Computed values

compound  space group  theory  ΔE_valley (VBM, r2SCAN) [meV]
tetragonal Au₂Cs₄Pt  I-42d  r2SCAN with spin-orbit coupling  13
vacancy-ordered double perovskite K2PdCl6  Fm-3m  r2SCAN with spin-orbit coupling  0.000
K2HgI4  P-4m2  r2SCAN with spin-orbit coupling  0.000
monoclinic O₅Pb₂W  Cc  r2SCAN with spin-orbit coupling  2